film of monoclinic ScAl3N4 (010) on hexagonal molybdenum mononitride (11-20) / r²SCAN+rVV10 (remark: this method missed its lab check) / bulk static εr of the film material along the surface normal 9.08 / optical permittivity ε_opt of the film material (bulk crystal, along the film normal) 4.82
film of cubic strontium fluoride (110) on tetragonal dimolybdenum nitride (001) / r²SCAN+rVV10 (remark: this method missed its lab check) / bulk static εr of the film material along the surface normal 6.49 / optical permittivity ε_opt of the film material (bulk crystal, along the film normal) 2.18
film of orthorhombic strontium hafnate (010) on orthorhombic SRO (010) / r²SCAN+rVV10 (remark: this method missed its lab check) / bulk static εr of the film material along the surface normal 29.0 / optical permittivity ε_opt of the film material (bulk crystal, along the film normal) 4.09
Pnma YScO3(001) on P63/mmc Co(10-11), which rearranged / r²SCAN+rVV10 (remark: this method missed its lab check) / bulk static εr of the film material along the surface normal 23.9 / optical permittivity ε_opt of the film material (bulk crystal, along the film normal) 4.44